Simulation summary

A calcium-site vacancy (V_Ca) in CaSeO4 (space group #88) was studied in r²SCAN with HSE06 band edges (remark: further charges may be stable), where its no. of unpaired e⁻ (charge +1) equals 1, its no. of unpaired e⁻ (charge -1) equals 1 and its no. of unpaired e⁻ (charge -2) equals 0.00.
Within r²SCAN+rVV10, the (100) rock-salt HoPo surface (HoPo-terminated, with HoPo beneath) is found to have an outward relaxation of surface Ho atoms relative to the slab center of -0.17 Å and an outward relaxation of surface Po atoms relative to the slab center of 0.70 Å.
Within r²SCAN, YPt2B (space group P6222) is found to have a λ of 0.14, a proportion of the total e-ph coupling strength λ carried by the three lowest-lying branches of 13 %, a superconducting critical temperature Tc of 0.00 K, an anisotropic Tc of 0.00 K, a phonon-enhanced Sommerfeld coefficient of 2.6 mJ/(K² mol of formula units) and an electronic density of states N(EF) for both spin directions of 0.24 per eV per atom.
Within r²SCAN+D4, AsP (space group Pnma) is found to have a shear modulus of elasticity of 23 GPa and a Young's modulus of 55 GPa.
C15 LaRu2 (space group #227) was studied in r²SCAN+D4, where its formation energy from the elements equals -0.09 eV per atom.
A sulfur-site vacancy (V_S) in monoclinic Cu2SiS3 (4a site at x = 0.37, y = 0.42, z = 0.12, growth conditions giving the lowest defect formation energy) was studied in r²SCAN with HSE06 band edges (remark: further charges may be stable), where its formation energy E_f of the defect with charge 0 for a Fermi level at the top of the valence band equals 1.43 eV, its formation energy E_f of the defect with charge -1 for a Fermi level at the top of the valence band equals 3.20 eV, its formation energy E_f of the defect with charge -2 for a Fermi level at the top of the valence band equals 5.17 eV, its formation energy E_f of the defect with charge -3 for a Fermi level at the top of the valence band equals 7.82 eV and its formation energy E_f of the defect with charge -4 for a Fermi level at the top of the valence band equals 10.68 eV.
cubic CaO(100)/cubic CaTe(100) was studied in r²SCAN+rVV10, where its interface separation energy equals 0.441 J/m², its shortest nearest-neighbour distance across the interface equals 2.32 Å and its interface dipole potential equals -1.42 eV.
CaNi6In6 (space group #71) was studied in r²SCAN, where its product of resistivity and electron mean free path along the least favourable axis equals 25.5 ×10⁻¹⁶ Ω m² and its charge-current spin polarization Pj equals 2 %.
Electrons in aragonite-type PrBO3 was studied in r²SCAN with spin–orbit coupling, where its peak relaxation-time-normalized power factor at room temperature equals 14 ×10¹⁰ W/(m K² s), its peak relaxation-time-normalized power factor at 600 K equals 26 ×10¹⁰ W/(m K² s) and its peak relaxation-time-normalized power factor at 900 K equals 31 ×10¹⁰ W/(m K² s).
Within r²SCAN, CaSc3Al8 (space group R3m) is found to have an average net Bader charge per Ca atom of 1.23 e, an average net Bader charge per Sc atom of 1.36 e and an average net Bader charge per Al atom of -0.66 e.
a rhombohedral TlSbTe2(0001)/cubic GaAs(111)B heterostructure was studied in r²SCAN+rVV10 with HSE06 band edges, where its valence band offset ΔEv (positive if lower in GaAs) equals -0.29 eV.
Ag3NpI2Cl6 (space group #12) was studied in r²SCAN+rVV10, where its absolute local spin moment on Np including SOC equals 2.70 μ_B and its net spin moment μS from a spin-orbit calculation equals 2.30 μB per formula unit.